{"formula": "Ag4AsSe4I", "sg": "I-4, no. 82", "case": "temperature: 600", "xc": "self-consistent phonons (a learned potential corrected by r2SCAN, on DFT's structure as the potential relaxed it when warm)", "lowest static frequency in the superlattice at 600 K by SCPH in a potential corrected to r2SCAN [cm⁻¹]": 16, "static frequency of the softest mode that doubles the cell at 600 K by SCPH in a potential corrected to r2SCAN [cm⁻¹]": 19, "static frequency of the lowest optical mode at Γ at 600 K by SCPH in a potential corrected to r2SCAN [cm⁻¹]": 24, "anharmonicity σ at 600 K by SCPH in a potential corrected to r2SCAN": 0.5, "vibrational free energy at 600 K by SCPH in a potential corrected to r2SCAN [meV per atom]": -239.3, "vibrational entropy at 600 K by SCPH in a potential corrected to r2SCAN [J/(mol K)]": 634}